DFT results

LDA run on AlGa3As4 (P3m1) finished: volume of the conventional unit cell = 177.6 Å³, number of formula units Z = 1
r2SCAN run on PtYP (P63/mmc) finished: cell volume = 227.6 Å³, number of formula units Z = 4
PBE run on CuCo9 (Amm2) finished: volume of the unit cell = 219.0 Å³, number of formula units Z = 2
PET-OMat (a learned potential that was trained on PBE), at its own relaxed structure and not DFT's run on SnVRh2 (I4/mmm) finished: cell volume = 123.4 Å³, number of formula units Z = 2, volume per atom = 15.43 Å³
PBEsol run on Cr2K3P3S12 (P21/c) finished: volume of the unit cell (80 atoms) = 2111 Å³
LDA run on VCs3O4 (Imm2) finished: cell volume V (Z = 2) = 347.1 Å³
PET-OMat-S (machine-learned potential) run on bcc Au finished: unit cell volume = 36.01 Å³, number of atoms in the cell = 2, volume per atom = 18.00 Å³
r2SCAN run on MoHf2C3 (P-3m1) finished: cell volume V = 70.02 Å³, number of formula units Z = 1
rigid-ion Morse (force field) run on SnGeO4 (Cmmm) finished: unit cell volume = 127.6 Å³, number of atoms in the cell = 12
Tersoff (force field) run on Si3C (R3m) finished: volume of the conventional unit cell (hexagonal axes) = 173.1 Å³, number of formula units Z = 3
r2SCAN run on Ga2Mn2Y2B (C2/m) finished: unit cell volume = 233.1 Å³, number of formula units Z = 2, volume per atom = 16.65 Å³
PBEsol run on AlIn5N5P (P3m1) finished: unit-cell volume (Z = 1) = 191.8 Å³
r2SCAN run on AlFe2B2 (P4/mbm) finished: conventional cell volume (10 atoms) = 88.00 Å³
r2SCAN+rVV10 run on K2TlI3 (Immm) finished: unit-cell volume (Z = 2) = 512.5 Å³
r2SCAN+rVV10 run on TaCsAs2 (I-42d) finished: volume of the conventional unit cell (16 atoms) = 589.8 Å³
r2SCAN run on Mo2ZrHfO10 (P-1) finished: unit cell volume = 228.8 Å³, number of atoms in the cell = 14
PBEsol run on Zr8CN2 (C2/m) finished: unit-cell volume (22 atoms) = 382.9 Å³
PBEsol run on HfBa4O6 (R-3c) finished: volume of the conventional unit cell (hexagonal axes, 66 atoms) = 1185 Å³
PBE run on BiMn (P63/mmc) finished: cell volume V (Z = 2) = 92.01 Å³, volume per atom = 23.00 Å³
PBEsol run on NiPd (R-3m) finished: cell volume V (hexagonal axes) = 76.24 Å³, number of formula units Z = 3
PBE+D3(BJ) run on Ga2TeSe (P3m1) finished: volume of the unit cell (8 atoms) = 217.2 Å³, volume per atom = 27.16 Å³
r2SCAN run on Bi4Ge3O12 (I-43d) finished: unit cell volume = 1172 Å³, number of formula units Z = 4
r2SCAN run on Ta4Ir4Sr4Ba3KO24 (P-43m) finished: cell volume V (40 atoms) = 515.6 Å³
r2SCAN run on IrCo3La2As4 (P-4m2) finished: volume of the unit cell = 171.5 Å³, number of atoms in the cell = 10